Computed values

| crystal | symmetry | method | result |
|---|---|---|---|
| trisodium phosphide | P6/mmm | PBEsol | volume of the unit cell 121.0 Å³; number of atoms in the cell 4; volume per atom 30.26 Å³ |
| In2Ga2Sb3As | C2 | PBEsol | volume of the unit cell 476.7 Å³; number of atoms in the cell 16 |
| rock-salt strontium monosulfide | Fm-3m | revPBE | volume of the unit cell (Z = 4) 228.5 Å³ |
| Cd3Sn3S4Se2 | C2/m | PBEsol+D3 | volume of the unit cell (Z = 2) 535.7 Å³ |
| Zr3SnO4F6 | Fm-3m | r²SCAN | volume of the unit cell 1301 Å³; number of atoms in the cell 112; volume per atom 11.62 Å³ |
| lonsdaleite (C) | P63/mmc | CHGNet 0.3.0 (machine-learned potential) | volume of the unit cell 22.91 Å³; number of atoms in the cell 4 |
| La4PTe2O | P2/m | r²SCAN | volume of the unit cell (Z = 1) 223.1 Å³; volume per atom 27.89 Å³ |
| BaRh6SiSb3 | P-6m2 | r²SCAN | volume of the unit cell 195.9 Å³; number of atoms in the cell 11 |
| Ta8Pd | I4/mmm | HSE06 | volume of the unit cell 318.1 Å³; number of atoms in the cell 18 |
| Sr2PdZnGa2 | Ibam | r²SCAN | volume of the unit cell (24 atoms) 586.8 Å³ |
| WNbMo4 | P-3m1 | HSE06 | volume of the unit cell (6 atoms) 95.00 Å³ |
| Gd2GeAs2 | Ibam | PBE+U | volume of the unit cell 531.4 Å³; number of formula units Z 4 |
| WTi2ReS8 | P-6m2 | PBE+D3(BJ) | volume of the unit cell (12 atoms) 211.8 Å³; volume per atom 17.65 Å³ |
| Gd2Fe17B2 | C2/m | PBE+U | volume of the unit cell 541.8 Å³; number of atoms in the cell 42 |
| RuCu | Pm-3m | MS-B86bl | volume of the unit cell (Z = 1) 24.97 Å³ |
| CdSiN2 | I-42d | r²SCAN | volume of the unit cell 189.1 Å³; number of formula units Z 4 |
| CdSnN2 | P3m1 | SevenNet-l3i5 (machine-learned potential) | volume of the unit cell (4 atoms) 65.78 Å³ |
| Fe6Rh2N | P4mm | r²SCAN | volume of the unit cell (9 atoms) 108.9 Å³; volume per atom 12.10 Å³ |
| Y2Sc2ZrP3 | Ama2 | r2SCAN+rVV10 | volume of the unit cell (Z = 4) 626.2 Å³ |
| LN-type zinc tin trioxide | - | r2SCANh | volume of the unit cell (hexagonal axes, Z = 6) 333.9 Å³ |
| VFe4AlSi2 | R-3m | r²SCAN | volume of the unit cell (hexagonal axes, 24 atoms) 256.1 Å³ |
| Sb3Ga3N5As | P3m1 | r2SCAN+D3(BJ) | volume of the unit cell (12 atoms) 209.1 Å³ |
| MnIrCoSn | F-43m | r²SCAN | volume of the unit cell (16 atoms) 234.2 Å³ |
| PdInBi | P63mc | AM05 | volume of the unit cell (6 atoms) 143.1 Å³; volume per atom 23.86 Å³ |